{"compound": "Ta3W2Ru", "space_group": "P4/mmm", "method": "SevenNet-l3i5 (machine-learned potential)", "c44 [GPa]": 58.08, "Poisson's ratio (Voigt–Reuss–Hill average)": 0.407, "polycrystalline longitudinal sound velocity [km s⁻¹]": 4.217, "polycrystalline transverse sound velocity [km s⁻¹]": 1.669, "Debye temperature from elastic constants [K]": 220.4}
{"compound": "In5P3Sb2", "space_group": "R3m", "method": "PET-OMAD-S (machine-learned potential)", "c44 [GPa]": 21.58, "Poisson's ratio (Voigt–Reuss–Hill average)": 0.308, "hardness (Vickers, empirical estimate) [GPa]": 3.507, "polycrystalline longitudinal sound velocity [km s⁻¹]": 3.999, "polycrystalline transverse sound velocity [km s⁻¹]": 2.105, "Debye temperature from elastic constants [K]": 228.5}